Computed values

r2SCAN gives Tl2TiGe3O9 (P63/m) a frequency of the most intense IR-active phonon of 753 cm⁻¹, an intensity of the strongest IR band of 3489 km/mol, an infrared intensity sum of 14933 km/mol and a highest longitudinal-optic (LO) polar mode frequency of 892 cm⁻¹.

r2SCAN gives AlYO3 (R-3c, rhombohedral) a frequency of the most intense IR-active phonon of 463 cm⁻¹, an intensity of the strongest IR band of 1893 km/mol, an infrared intensity sum of 4335 km/mol and a highest longitudinal-optic (LO) polar mode frequency of 790 cm⁻¹.

r2SCAN+rVV10 and r2SCAN predicts that Ca2SnS4 (Pnma) has a frequency of the most intense IR-active phonon of 238 cm⁻¹, an intensity of the strongest IR band of 272 km/mol, an infrared intensity sum of 2449 km/mol and a highest longitudinal-optic (LO) polar mode frequency of 406 cm⁻¹.

r2SCAN+rVV10 and r2SCAN gives CdS (R3m, rhombohedral) a frequency of the most intense IR-active phonon of 237 cm⁻¹, an intensity of the strongest IR band of 355 km/mol, an infrared intensity sum of 548 km/mol and a highest longitudinal-optic (LO) polar mode frequency of 300 cm⁻¹. Experiment gives CdS (P63mc) a zone-centre LO phonon of 305 cm⁻¹ (bulk value, Raman).

r2SCAN+U and HSE06 predicts that V2Y2O7 (P-1, triclinic) has a frequency of the most intense IR-active phonon of 561 cm⁻¹, an intensity of the strongest IR band of 2284 km/mol, an infrared intensity sum of 13696 km/mol and a highest longitudinal-optic (LO) polar mode frequency of 888 cm⁻¹.

r2SCAN predicts that Rh2ZnO4 (Fd-3m, cubic) has a frequency of the most intense IR-active phonon of 530 cm⁻¹, an intensity of the strongest IR band of 3577 km/mol, an infrared intensity sum of 3763 km/mol and a highest longitudinal-optic (LO) polar mode frequency of 626 cm⁻¹.

r2SCAN+rVV10 and r2SCAN predicts that β-TeO2 (Pbca) has a frequency of the most intense IR-active phonon of 363 cm⁻¹, an intensity of the strongest IR band of 1172 km/mol, an infrared intensity sum of 2527 km/mol and a highest longitudinal-optic (LO) polar mode frequency of 720 cm⁻¹.

r2SCAN and HSE06 predicts that VEuO4 (I4_1/a, tetragonal) has a frequency of the most intense IR-active phonon of 714 cm⁻¹, an intensity of the strongest IR band of 4800 km/mol, an infrared intensity sum of 8150 km/mol and a highest longitudinal-optic (LO) polar mode frequency of 953 cm⁻¹.

r2SCAN and PBEsol+U predicts that TiInCoS3 (P2_1/m, monoclinic) has a frequency of the most intense IR-active phonon of 199 cm⁻¹, an intensity of the strongest IR band of 838 km/mol, an infrared intensity sum of 3280 km/mol and a highest longitudinal-optic (LO) polar mode frequency of 392 cm⁻¹.

r2SCAN predicts that NiSrN3 (C2/m, monoclinic) has a frequency of the most intense IR-active phonon of 1902 cm⁻¹, an intensity of the strongest IR band of 6242 km/mol, an infrared intensity sum of 7433 km/mol and a highest longitudinal-optic (LO) polar mode frequency of 1995 cm⁻¹.

r2SCAN+rVV10 and r2SCAN gives Cd3Se2S (Cc, monoclinic) a frequency of the most intense IR-active phonon of 170 cm⁻¹, an intensity of the strongest IR band of 237 km/mol, an infrared intensity sum of 1245 km/mol and a highest longitudinal-optic (LO) polar mode frequency of 287 cm⁻¹.

r2SCAN gives CuSr2O2F (R-3m, rhombohedral) a frequency of the most intense IR-active phonon of 375 cm⁻¹, an intensity of the strongest IR band of 811 km/mol, an infrared intensity sum of 1913 km/mol and a highest longitudinal-optic (LO) polar mode frequency of 694 cm⁻¹.

r2SCAN+rVV10 and r2SCAN gives CaCl2·6H2O (P321) a frequency of the most intense IR-active phonon of 3526 cm⁻¹, an intensity of the strongest IR band of 5050 km/mol, an infrared intensity sum of 16557 km/mol and a highest longitudinal-optic (LO) polar mode frequency of 3668 cm⁻¹.

r2SCAN+rVV10 and r2SCAN gives ZnHgSe2 (I-42d, tetragonal) a frequency of the most intense IR-active phonon of 193 cm⁻¹, an intensity of the strongest IR band of 209 km/mol, an infrared intensity sum of 773 km/mol and a highest longitudinal-optic (LO) polar mode frequency of 237 cm⁻¹.

r2SCAN+U and HSE06 gives FeLa2LiO6 (R-3, rhombohedral) a frequency of the most intense IR-active phonon of 379 cm⁻¹, an intensity of the strongest IR band of 2374 km/mol, an infrared intensity sum of 9267 km/mol and a highest longitudinal-optic (LO) polar mode frequency of 691 cm⁻¹.

r2SCAN+rVV10 and r2SCAN gives defect chalcopyrite In2CdTe4 a frequency of the most intense IR-active phonon of 161 cm⁻¹, an intensity of the strongest IR band of 309 km/mol, an infrared intensity sum of 900 km/mol and a highest longitudinal-optic (LO) polar mode frequency of 185 cm⁻¹.